Computed values

formula, space group, functional, result
AlCrO4F, Cmc21, r2SCAN+rVV10, unit cell volume (28 atoms) 368.2 Å³
Pd2 Y3 Zn1, No. 123, r²SCAN, unit cell volume (6 atoms) 130.6 Å³; volume per atom 21.76 Å³
Bi2 S3, No. 62, HSE06+D3, unit cell volume (Z = 4) 472.6 Å³
Mg6 N1 Zn2, No. 123, HSE06, unit cell volume 158.7 Å³; number of atoms in the cell 9